Computed values

Compound; Symmetry; Functional; Result
Nb1 S2; R3m; rVV10; "volume of the unit cell (hexagonal axes, Z = 9) 535.6 Å³; volume per atom 19.84 Å³"
I5 Nb1; P1̄; BEEF-vdW; "cell volume V 559.7 Å³; number of atoms in the cell 12"
K1 O3 Zr1; C2/m; GGA-PBEsol; "conventional cell volume 285.9 Å³; number of formula units Z 4"
Mg1 Pt2 Sc3; P4/mmm; MACE-MPA-0 (machine-learned potential); "volume of the conventional unit cell 116.7 Å³; number of atoms in the cell 6"
O9 Ta2 Ti2; Cmmm; r²SCAN; "unit-cell volume (Z = 2) 329.9 Å³; volume per atom 12.69 Å³"
eta-Ta₂N₃; Pnma; r²SCAN; cell volume V (20 atoms) 199.0 Å³
Al4 Co1; Cmmm; r²SCAN; "volume of the unit cell (Z = 2) 149.3 Å³; volume per atom 14.93 Å³"
As1 Ca2 Na1 O1; P4/mmm; r²SCAN; "volume of the unit cell (5 atoms) 97.20 Å³; volume per atom 19.44 Å³"
Ga2 S1 Te2; Imm2; PET-MAD-S 1.6 (machine-learned potential); "unit cell volume (10 atoms) 289.7 Å³; volume per atom 28.97 Å³"
As1 In2 Sb1; P3m1; PET-MAD-S 1.6 (machine-learned potential); "volume of the unit cell 126.3 Å³; number of formula units Z 1; volume per atom 31.58 Å³"
AlOI; Pca21; r²SCAN+rVV10; "unit cell volume 270.7 Å³; number of atoms in the cell 12"
Cu6 Ni2 Re3 Ta2 Ti5; P4/mmm; r²SCAN; "conventional cell volume (18 atoms) 250.2 Å³; volume per atom 13.90 Å³"
PbGe2SiO8; P2; SevenNet-l3i5 (machine-learned potential); unit cell volume (Z = 1) 122.7 Å³
Mg1 Nd2 O6 Ti1; R3̄; r²SCAN; "cell volume V (hexagonal axes) 354.3 Å³; number of atoms in the cell 30"
Nb2S3; Pnnm; r²SCAN+rVV10; unit cell volume (40 atoms) 724.0 Å³
MgCdSn2P4; I-4; GGA-PBEsol; "unit cell volume 399.1 Å³; number of formula units Z 2"